DFT results

[r2SCAN] TiTaRh6 (P4/mmm): states at the Fermi level per eV per atom of its element (Ti 3d) = 0.38, states at the Fermi level per eV per atom of its element (Ta 5d) = 0.31, states at the Fermi level per eV per atom of its element (Rh 4d) = 0.52
[r2SCAN] Pd6Cu2In (C2/m): mean Bader charge (Pd) = -0.21 e, mean Bader charge (Cu) = 0.23 e, mean Bader charge (In) = 0.80 e
[r2SCAN+D3(BJ)] Sb2AsSe2 (C2/m), 2D sheet, 2 monolayers: surface ionization energy = 4.5 eV
[r2SCAN+U] CaSc2VO6 (P1) (remark: without LO-TO splitting): top optical phonon = 673 cm-1
[r2SCAN+rVV10] Ag2GeTe3 (Cmc2_1): vibrational free energy (50 K) = 18 meV/atom, vibrational free energy (100 K) = 9 meV/atom, vibrational free energy (200 K) = -23 meV/atom, vibrational free energy (298 K) = -67 meV/atom, vibrational free energy (600 K) = -245 meV/atom, vibrational free energy (1000 K) = -540 meV/atom
[PET-OMat-S (machine-learned potential)] SmFeGe (P4/nmm): lowest optical phonon at the zone centre (negative if imaginary) = 89.87 cm⁻¹
[r2SCAN] HfSiO4–Mo3Pt interface (remark: a learned potential made the glass; this method failed a lab check: effective work function on HfO₂): effective work function = 4.373 eV
[r2SCAN] O-In-Ga-Zn glass (14.3 at.% In, 14.3 at.% Ga and 14.3 at.% Zn, balance O), Cd_{Zn} center, site-to-site average (remark: the same calculation in HSE06 failed its lab check; a learned potential made the glass): transition level above valence band (+1/0) = 0.00 eV
[LDA] Cr3Si-type Nb3Pt: density of states within about 0.2 eV of the Fermi level = 1.229 states/eV per atom
[HISS+SOC] Na3H2At (I4/mmm): theoretical band gap = 4.1 eV
[r2SCAN+rVV10] Fm-3m RbBr(110) on Fm-3m Ba2MgWO6(110): work of separation = 0.518 J/m², shortest distance across = 2.64 Å, interface dipole = -1.43 eV
[r2SCAN] (001) Y2AlGe3 surface (Pnma), top layer Y, then Ge: work function = 4.0 eV
[r2SCAN] Ti3Pd2Si3 (Cmcm): mean interband ε2 from 800 to 2500 nm = 36
[r2SCAN+rVV10] amorphous 80HfO2·20TiO2 (remark: a learned potential made the glass): density = 8.43 g/cm³
[r2SCAN + SOC] La4N2Se2S (C2/m) (remark: The undoped crystal's own electrons and holes change the coefficient by 10 μV/K or more up to 10¹⁸ per cm³ at 900 K, and the second set's often at heavier doping and lower temperature too. Those values hang on the gap, and on giving electrons and holes the same relaxation time. r2SCAN usually makes a gap too narrow. HSE06 gives these bands a gap of 1.62 eV): undoped Seebeck coefficient with scattering by density of states (600 K) = 403 μV/K, undoped Seebeck coefficient with scattering by density of states (900 K) = 64 μV/K
[MACE-MPA-0 (machine-learned potential)] RbLiH2I4 (I222): energy of formation = -0.8 eV/atom
[HSE06] ScOBr (P4/nmm): theoretical band gap = 4.9 eV
[r2SCAN] LiVF6 (C2/m), +2.4% [001] uniaxial strain: lowest optical phonon at the zone centre (negative if imaginary) = -29.41 cm⁻¹, mean electronic relative permittivity = 2.389, long-wavelength refractive index (mean over directions) = 1.546
[r2SCAN+rVV10] C30H24O4P2 (P-1): electron mass (normal to the ab plane) = 8.8 m_e, electron mass (at 18° from a) = 14 m_e, electron mass (at 18° from the normal to the ac plane) = 49 m_e
[r2SCAN+rVV10] Ag2PbIrCl8 (P2/m): energy of formation = -0.9 eV/atom
[r2SCAN] α-Al4SiC4: hole mass (in the ab plane) = 1.7 m_e, hole mass (along c) = 21 m_e
[r2SCAN] HgPu2O2 (I4/mmm): electrons per atom (filled shells, Hg 5d) = 9.9, band centre from the Fermi level (filled shells, Hg 5d) = -7.73 eV, electrons per atom (filled shells, Pu 6d) = 1.7, band centre from the Fermi level (filled shells, Pu 6d) = -4.13 eV, electrons per atom (filled shells, Pu 5f) = 5.3, band centre from the Fermi level (filled shells, Pu 5f) = -1.08 eV
[r2SCAN] CaAl12O19 (P63mc): electronic permittivity = 3.08, ionic permittivity = 12.3, refractive index = 1.75, birefringence = 0.005, reflectance below the gap = 0.075, electronic polarisability = 28.6 Å³ per formula unit; vs expt.: CaAl12O19 (P63/mmc): refractive index 1.7 (single crystal, approximate, 1-2% Nd)
[r2SCAN] CoNi8 (I4/mmm): field gradient Vzz (Co) = -3.04 ×10²¹ V/m², field gradient's asymmetry (Co) = 0.00, quadrupole coupling size (Co) = 30.8 MHz, highest NQR line (Co) = 6.61 MHz
[r2SCAN+rVV10 with HSE06 band edges] Fm-3m CeO2(110) on Cc Cu2GeSe3(010): valence offset (film less substrate) = -2.34 eV, conduction offset (film less substrate) = 0.658 eV
[r2SCAN] Ti12Sn3Sb (Pmmm): energy of formation = -0.4 eV/atom
[r2SCAN+rVV10 with HSE06 band edges] F-43m GaP(110) on Cc Ga2Se3(010): valence offset (film less substrate) = 0.576 eV, conduction offset (film less substrate) = 0.733 eV
[LAK] Nb3CoNi2Si3 (P3m1), +1% biaxial strain parallel to (0001) (remark: doubtful: the average over energy may be far from the value at the Fermi level itself, and can even change the other way): density of states within about 0.2 eV of the Fermi level = 0.455 states/eV per atom
[DSH] Rb3AuSn4 (Pmmn), point defect Ag_Au, 1/4 substitution: theoretical widest gap near the Fermi level = 1.156 eV, theoretical gap between filled and empty levels = 1.156 eV
[r2SCAN] NaEuW2O8 (I-4): nearest neighbours (W–O) = 1.79 Å, nearest neighbours (Eu–O) = 2.41 Å, nearest neighbours (Na–O) = 2.46 Å
[r2SCAN] SrPd (Cmcm) (remark: may be too low, without LO-TO splitting): highest phonon frequency = 151 cm-1
[r2SCAN] WPd3Pt4 (I4/mmm): states at the Fermi level = 0.62 per eV per atom